crystal; space group; functional; remark; result
Hf5S8; R-3m; r²SCAN; -; "elastic stiffness C11 174 GPa; elastic stiffness C12 41.8 GPa; elastic stiffness C13 51.1 GPa; elastic stiffness C33 118 GPa; elastic stiffness C44 53.4 GPa; elastic stiffness C14 -16.4 GPa"
InVTe₂O₈; P2₁/c, No. 14; r2SCAN+rVV10; -; "elastic stiffness C44 36.5 GPa; elastic stiffness C55 44.5 GPa; elastic stiffness C66 36.5 GPa; elastic stiffness C15 -8.3 GPa; elastic stiffness C25 -11.6 GPa; elastic stiffness C35 -23.9 GPa"
K2Be2Si6O15; Cmc21; r²SCAN; -; "elastic stiffness C11 134 GPa; elastic stiffness C12 28.3 GPa; elastic stiffness C13 65.3 GPa; elastic stiffness C22 126 GPa; elastic stiffness C23 82.1 GPa; elastic stiffness C33 172 GPa"
GaSnTaO₆; P-31c, No. 163; r²SCAN; -; "elastic stiffness C11 376 GPa; elastic stiffness C12 166 GPa; elastic stiffness C13 151 GPa; elastic stiffness C33 285 GPa; elastic stiffness C44 119 GPa; elastic stiffness C15 5.2 GPa"
ScTiRhIr; F-43m, No. 216; r²SCAN; elastically unstable; "elastic stiffness C11 180 GPa; elastic stiffness C12 194 GPa; elastic stiffness C44 65.9 GPa"
NH₄Zn(NH₃)PO₄; P2₁/c, No. 14; r2SCAN+rVV10; -; elastic stiffness C46 -1.6 GPa
La₁₀Sn₄O₃; I4/mmm, No. 139; r²SCAN; -; "elastic stiffness C11 127 GPa; elastic stiffness C12 39.9 GPa; elastic stiffness C13 44.1 GPa; elastic stiffness C33 108 GPa; elastic stiffness C44 25.7 GPa; elastic stiffness C66 34.2 GPa"
BaB₂O₃(OH)₂; P2/c, No. 13; r²SCAN; -; elastic stiffness C46 -8.1 GPa
YbAu₂In; Fm-3m, No. 225; r²SCAN; -; "elastic stiffness C11 103 GPa; elastic stiffness C12 76.2 GPa; elastic stiffness C44 26.3 GPa"
NiSeO₂; P1, No. 1; r2SCAN+U; -; "elastic stiffness C45 -2.2 GPa; elastic stiffness C46 2.2 GPa; elastic stiffness C56 -5.1 GPa"
hexagonal Y₂O₂S; -; r²SCAN; -; "elastic stiffness C11 215 GPa; elastic stiffness C12 91.6 GPa; elastic stiffness C13 79.0 GPa; elastic stiffness C33 211 GPa; elastic stiffness C44 82.6 GPa; elastic stiffness C14 5.8 GPa"
Ba5Ho8Mn4O21; I4/m; r2SCAN+U; -; elastic stiffness C16 6.7 GPa